MnCd2Cs3F9 in P-3m1 by r2SCAN+U → magnetic moment 0.00 μB/formula unit
Cr4ZnAsS4 in P3m1 by r2SCAN meta-GGA (remark: the magnetic order is undecided) → magnetic moment 0.00 μB/formula unit
Al7Ga2Li11 in R-3m by r2SCAN meta-GGA → magnetic moment 0.00 μB/formula unit
SbO2(OH) in P21/c by r2SCAN meta-GGA → magnetic moment 0.00 μB/formula unit
GaDyO3 in R3c by HSE06 hybrid DFT (remark: another spin order may be lower) → magnetic moment 5.0 μB/formula unit
rock-salt NdSe in Fm-3m by r2SCAN+rVV10 (remark: 4f moments left out) → magnetic moment 0.00 μB/formula unit
SnBi2BaS5 in Cmcm by r2SCAN meta-GGA → magnetic moment 0.00 μB/formula unit
W2KO4F5 in C2/c by HSE06+D3 → magnetic moment 0.00 μB/formula unit
Hf6C5O in C2/m by r2SCAN meta-GGA → magnetic moment 0.00 μB/formula unit
SrB4O7 in Cm by r2SCAN meta-GGA → magnetic moment 0.00 μB/formula unit
PrMo2Si2C in P4/mmm by r2SCAN+rVV10 (remark: 4f moments left out) → magnetic moment 0.00 μB/formula unit
pyrite CuS2 by r2SCAN+rVV10 → magnetic moment 0.00 μB/formula unit
CoMn2Ge in Imm2 by r2SCAN meta-GGA → magnetic moment 0.00 μB/formula unit
AlAu14Cr in Amm2 by r2SCAN meta-GGA → magnetic moment 4.45 μB/formula unit
Mn2Na3Sb2As2 in P4mm by GGA-PBE → magnetic moment 0.00 μB/formula unit
Ag2Ra3O4Br2 in I4/mmm by rev-vdW-DF2 → magnetic moment 0.00 μB/formula unit
PtO2 in Fd-3m by HSE06 hybrid DFT → magnetic moment 0.00 μB/formula unit
CoBa3O5 in I4/mcm by r2SCAN+rVV10 → magnetic moment 0.00 μB/formula unit
GaGdO3 in Pnma by HSE06 hybrid DFT → magnetic moment 0.00 μB/formula unit
TiZn2Te4 in P2 by r2SCAN+rVV10 (remark: the magnetic order is undecided) → magnetic moment 0.05 μB/formula unit
PtMn3 in Pm-3m by optB86b-vdW → magnetic moment 1.68 μB/formula unit
CuY2TlSe4 in R3m by r2SCAN meta-GGA → magnetic moment 0.00 μB/formula unit
RuHfTe in F-43m by GGA-PBE → magnetic moment 0.00 μB/formula unit
Co2PF in R3m by DFT-LDA (remark: another spin order may be lower) → magnetic moment 1.93 μB/formula unit